compound & functional & N(E$_{F}$) with SOC [per eV per atom] \\
\hline
NiAs-type MnSb & r2SCAN meta-GGA & 0.39 \\